1. BaNi₂Al₅ (Immm): r2SCAN volume of the unit cell 292.3 Å³, number of formula units Z 2
2. MgHgZn₃S₅ (R3m): PBEsol cell volume (hexagonal axes) 631.5 Å³, number of formula units Z 3
3. ordered PbGe₃.₅Si₁.₅ (P3m1): r2SCAN+rVV10 cell volume 295.6 Å³, number of atoms in the cell 12
4. Hf₃GeO₈ (I4̄2m): HSE06 volume of the conventional unit cell 259.0 Å³, number of formula units Z 2, volume per atom 10.79 Å³